First-principles data

Crystal & Symmetry & System & Theory & Remark & Result \\
\hline
AsCaPSrZn & Cmc2$_{1}$ & hole transport & HSE06+SOC & - & highest power factor over relaxation time (600 K) 17 ×10¹⁰ W/(m K² s); highest power factor over relaxation time (900 K) 32 ×10¹⁰ W/(m K² s) \\
C₆H₄AgN₅ & P1̄, No. 2 & hole-type charge carriers & HSE06+SOC & - & highest power factor over relaxation time (300 K) 9.1 ×10¹⁰ W/(m K² s); highest power factor over relaxation time (600 K) 13 ×10¹⁰ W/(m K² s); highest power factor over relaxation time (900 K) 13 ×10¹⁰ W/(m K² s) \\
HgZnSeS & R3m & electrons & HSE06+SOC & - & highest power factor over relaxation time (300 K) 1.3 ×10¹⁰ W/(m K² s); highest power factor over relaxation time (600 K) 3.5 ×10¹⁰ W/(m K² s); highest power factor over relaxation time (900 K) 6.3 ×10¹⁰ W/(m K² s) \\
S$_{4}$SnZn$_{2}$ & I$\bar{4}$2m & electron carriers & HSE06+SOC & - & highest power factor over relaxation time (with a coefficient of at least 100 microvolt per K, 300 K) 2.1 ×10¹⁰ W/(m K² s); highest power factor over relaxation time (with a coefficient of at least 100 microvolt per K, 600 K) 5.5 ×10¹⁰ W/(m K² s); highest power factor over relaxation time (with a coefficient of at least 100 microvolt per K, 900 K) 13 ×10¹⁰ W/(m K² s) \\
InNaS$_{2}$ & R$\bar{3}$m & electron carriers & HSE06+SOC & - & highest power factor over relaxation time (300 K) 8.6 ×10¹⁰ W/(m K² s); highest power factor over relaxation time (600 K) 25 ×10¹⁰ W/(m K² s); highest power factor over relaxation time (900 K) 48 ×10¹⁰ W/(m K² s) \\
HfO$_{8}$SrV$_{2}$ & C2/m & hole transport & HSE06+SOC & - & highest power factor over relaxation time (with a coefficient of at least 100 microvolt per K, 300 K) 9.1 ×10¹⁰ W/(m K² s) \\
trigonal potassium hexafluorogermanate & - & electron carriers & HSE06+SOC & - & highest power factor over relaxation time (300 K) 3.3 ×10¹⁰ W/(m K² s); highest power factor over relaxation time (600 K) 9.0 ×10¹⁰ W/(m K² s); highest power factor over relaxation time (900 K) 16 ×10¹⁰ W/(m K² s) \\
2H-tungsten disulfide & P6$_{3}$/mmc & electron carriers & r2SCAN+SOC & The undoped crystal's own electrons and holes change the coefficient by 10 μV/K or more up to 10¹⁸ per cm³ at 900 K, and the second set's often at heavier doping and lower temperature too. Those values hang on the gap, and on giving electrons and holes the same relaxation time. r2SCAN usually makes a gap too narrow. HSE06 gives these bands a gap of 1.51 eV & highest power factor over relaxation time (with a coefficient of at least 100 microvolt per K, 300 K) 22 ×10¹⁰ W/(m K² s) \\